Simulation summary

According to r2SCAN+D4, AgXeF9 (I4/m, No. 87) has a net magnetic moment of 0.00 μB/formula unit.

According to r2SCAN+U, alpha-MnMoO4-type CrVO4 (C2/m) has a total magnetic moment of 0.00 μB per formula unit.

According to DFT-r2SCAN, intermetallic Y3RhCu (R3, No. 146) has a total spin moment of 0.00 μB per formula unit.

According to DFT-PBE, Ca3BiVO7 (I4mm) (remark: another spin order may be lower) has a total magnetic moment of 0.98 μB/formula unit.

At the HSE03 level, LaFeS3 (lanthanum iron sulfide) (Pm-3m, No. 221) (remark: another spin order may be lower) shows a total spin moment of 4.63 μB per formula unit.

At the DFT (LDA) level, LaFe2Si (C2/m) (remark: another spin order may be lower) shows a net moment of 3.01 μB/formula unit.

At the DFT-r2SCAN level, intermetallic Rh3Pt (I4/mmm, No. 139) shows a net moment of 0.00 μB/formula unit.

According to HISS, SrMnZnP (P4/nmm) (remark: other calculations of this phase find no net moment) has a magnetic moment of 4.70 μB per formula unit.

At the r2SCAN+U level, CaBiMg28Cr2O32 (C2/m) (remark: the magnetic order is undecided) shows a total spin moment per formula unit of 9.00 μB.

According to DFT-r2SCAN, Na3SiO3(NH2) (P-1, No. 2) has a net moment of 0.00 μB/formula unit.

At the DFT-r2SCAN level, Heusler ZrCo2Sn (Fm-3m, No. 225) shows a net magnetic moment of 2.00 μB/formula unit.

At the DFT-HSE06 level, Cu3TaSe2S2 (Cmm2, No. 35) shows a net magnetisation per formula unit of 0.00 μ_B.

According to DFT-r2SCAN, Mg(BH4)2 (P42nm) has a total spin moment of 0.00 μB/formula unit.

According to r2SCAN+rVV10, CaLa2Se4 (calcium lanthanum selenide) (P4/mmm, No. 123) has a net magnetic moment of 0.00 μB per formula unit.

At the DFT-PBEsol level, intermetallic MnAu5Ni6 (Pmm2, No. 25) (remark: doubtful; another spin order may be lower) shows a total magnetic moment of 5.86 μB per formula unit.

At the r2SCAN+rVV10 level, Ga4SnSe7 (gallium tin selenide) (Pc, No. 7) shows a total spin moment of 0.00 μB/formula unit.

According to DFT-r2SCAN, intermetallic HfPt2Zn (Pmmn, No. 59) has a total magnetic moment per formula unit of 0.00 μB.

According to DFT-r2SCAN, intermetallic TiRh2Ga2 (P-3m1, No. 164) has a total magnetic moment of 0.00 μB per formula unit.

At the r2SCAN+U level, Ti2WO6 (titanium tungsten oxide) (Pbcn, No. 60) shows a total spin moment per formula unit of 0.00 μB.

At the DFT-r2SCAN level, Li3PdH2 (lithium palladium hydride) (P-3m1, No. 164) shows a magnetic moment of 0.00 μB/formula unit.

According to DFT-r2SCAN, Ti2VC2 (titanium vanadium carbide) (Cmcm, No. 63) has a total spin moment of 0.00 μB per formula unit.

According to DFT-PBEsol, intermetallic CrFePtPd (Pmm2, No. 25) has a net moment per formula unit of 0.00 μB.

At the DFT-PBE level, Rb2CrCl4 (rubidium chromium chloride) (Cmce, No. 64) shows a net magnetic moment of 4.00 μB per formula unit.

According to HSEsol, BeGaAlGeN4 (I-4, No. 82) has a net magnetic moment of 0.00 μB per formula unit.

At the DFT (LDA) level, intermetallic Th5Pd2 (C2/c, No. 15) shows a total magnetic moment of 0.00 μB/formula unit.

According to r2SCAN+U, La5Mo2O12 (lanthanum molybdenum oxide) (C2, No. 5) has a net moment of 0.00 μB/formula unit.

At the r2SCANh level, Zn2Ge2AsP3 (C2, No. 5) shows a total magnetic moment of 0.00 μB/formula unit.

According to r2SCAN+D4, LiAuI2 (lithium gold iodide) (P-42m, No. 111) has a total spin moment per formula unit of 0.00 μB.

At the r2SCAN+rVV10 level, Na3AlBr6 (sodium aluminum bromide) (C2, No. 5) shows a net moment of 0.00 μB/formula unit.

According to DFT-r2SCAN, intermetallic Ti5Ta2Nb (Fmm2, No. 42) has a total spin moment of 0.00 μB per formula unit.

At the DFT-r2SCAN level, Y2Co3P4 (yttrium cobalt phosphide) (P-4m2, No. 115) (remark: the magnetic order is undecided) shows a net magnetisation per formula unit of 0.70 μ_B.

At the DFT-r2SCAN level, KAgH3 (Pm-3m) shows a total magnetic moment of 0.00 μB per formula unit.